1. EuIrP in P213: r2SCAN Eu RMS displacement per axis at 298 K 0.091 angstrom, Ir RMS displacement per axis at 298 K 0.079 angstrom, P RMS displacement per axis at 298 K 0.086 angstrom
2. cubic Laves phase LaNi2: r2SCAN La RMS displacement per axis at 298 K 0.125 angstrom, Ni RMS displacement per axis at 298 K 0.095 angstrom
3. VSbSe3 in Pnma: r2SCAN+rVV10 V RMS displacement per axis at 298 K 0.093 angstrom, Sb RMS displacement per axis at 298 K 0.128 angstrom, Se RMS displacement per axis at 298 K 0.105 angstrom
4. CsErCdTe3 in Cmcm: r2SCAN+rVV10 Cs RMS displacement per axis at 298 K 0.159 angstrom, Er RMS displacement per axis at 298 K 0.115 angstrom, Cd RMS displacement per axis at 298 K 0.133 angstrom, Te RMS displacement per axis at 298 K 0.117 angstrom
5. K3AsS3 in P213: r2SCAN+rVV10 K RMS displacement per axis at 298 K 0.161 angstrom, As RMS displacement per axis at 298 K 0.146 angstrom, S RMS displacement per axis at 298 K 0.150 angstrom
6. Hg3BeTe4 in P-43m: r2SCAN+rVV10 Hg RMS displacement per axis at 298 K 0.180 angstrom, Be RMS displacement per axis at 298 K 0.132 angstrom, Te RMS displacement per axis at 298 K 0.131 angstrom
7. Mg3Pt2Al in Fd-3m: r2SCAN Mg RMS displacement per axis at 298 K 0.091 angstrom, Pt RMS displacement per axis at 298 K 0.075 angstrom, Al RMS displacement per axis at 298 K 0.080 angstrom
8. FeB-type YNi in Pnma: r2SCAN Y RMS displacement per axis at 298 K 0.100 angstrom, Ni RMS displacement per axis at 298 K 0.110 angstrom
9. YMnGe in Pnma: r2SCAN Y RMS displacement per axis at 298 K 0.076 angstrom, Mn RMS displacement per axis at 298 K 0.086 angstrom, Ge RMS displacement per axis at 298 K 0.081 angstrom
10. betaII-Li2MnSiO4: r2SCAN+U Li RMS displacement per axis at 298 K 0.102 angstrom, Mn RMS displacement per axis at 298 K 0.088 angstrom, Si RMS displacement per axis at 298 K 0.069 angstrom, O RMS displacement per axis at 298 K 0.085 angstrom
11. Pr4O4Se3 in Amm2: r2SCAN Pr RMS displacement per axis at 298 K 0.076 angstrom, O RMS displacement per axis at 298 K 0.084 angstrom, Se RMS displacement per axis at 298 K 0.103 angstrom
12. Ba4RhO6 in R-3c: r2SCAN Ba RMS displacement per axis at 298 K 0.090 angstrom, Rh RMS displacement per axis at 298 K 0.066 angstrom, O RMS displacement per axis at 298 K 0.094 angstrom
13. Tb(SO4)F·H2O in P21/c: r2SCAN Tb RMS displacement per axis at 298 K 0.078 angstrom, H RMS displacement per axis at 298 K 0.196 angstrom, S RMS displacement per axis at 298 K 0.074 angstrom, O RMS displacement per axis at 298 K 0.107 angstrom, F RMS displacement per axis at 298 K 0.099 angstrom
14. LaYTe3 in Cmcm: r2SCAN+rVV10 La RMS displacement per axis at 298 K 0.109 angstrom, Y RMS displacement per axis at 298 K 0.100 angstrom, Te RMS displacement per axis at 298 K 0.107 angstrom
15. La3BO3N2 in Pnma: r2SCAN La RMS displacement per axis at 298 K 0.070 angstrom, B RMS displacement per axis at 298 K 0.071 angstrom, O RMS displacement per axis at 298 K 0.094 angstrom, N RMS displacement per axis at 298 K 0.086 angstrom
16. CaLa2SnO6 in R-3: r2SCAN Ca RMS displacement per axis at 298 K 0.074 angstrom, La RMS displacement per axis at 298 K 0.090 angstrom, Sn RMS displacement per axis at 298 K 0.062 angstrom, O RMS displacement per axis at 298 K 0.110 angstrom